DFT results

Calculations on a hexagonal yttrium disilicide (10-10) contact on t-ZrO2(001) with r2SCAN+rVV10 with HSE06 band edges (remark: this method failed a lab check: a barrier's change between two metals on one substrate) yield an electron barrier of 1.22 eV and a hole barrier of 4.47 eV.
Calculations on kosnarite (KO12P3Zr2) with r²SCAN yield a quadrupole coupling size (Zr) of 7.73 MHz, a highest NQR line (Zr) of 2.32 MHz, a field gradient Vzz (P) of 0.39 ×10²¹ V/m² and a field gradient's asymmetry (P) of 0.71.
With r2SCAN shifted to the HSE06 gap + SOC, we obtain for AgHI2 [Pccm] a refractive index at 589 nm (along a) of 2.33, a refractive index at 589 nm (along b) of 2.32 and a refractive index at 589 nm (along c) of 2.07.
With r²SCAN, we obtain for CSn5 [R-3m] a net moment of 0.0 μB/atom.
With vdW-DF2, we obtain for ZnTiF6 [Fm-3m] a Poisson's ratio (Hill average) of 0.333, a longitudinal speed of sound in a polycrystal of 6.378 km/s, a transverse speed of sound in a polycrystal of 3.193 km/s and an elastic Debye temperature of 426.5 K.
With r2SCAN+rVV10 with HSE06 band edges, we obtain for Co on Au's site in Au2(SeO3)2(SeO4) [Cmc21] a transition level above valence band (+1/0) of 0.73 eV, a transition level below conduction band (+1/0) of 1.94 eV and a transition level above valence band (0/-1) of 2.36 eV.
With r2SCAN+rVV10, against HSE06's band edges, we obtain for P on S's site in (CH4)(S8) [P4/n] a defect's donor level, below the conduction-band bottom of 2.92 eV, a defect's acceptor level, above the valence-band top of 1.99 eV, a defect's deepest level, from the nearer band edge of 1.34 eV, a peak energy of the acceptor's emission of 1.87 eV and a defect's classical barrier to capture of 7.33 eV.
With r²SCAN, we obtain for CdHg2S4Zn [I-42m] (calculated at 300 K) a median free path (heat carriers) of 8.4 nm, a median speed (heat carriers) of 1.5 km/s and a median lifetime (heat carriers) of 5.5 ps.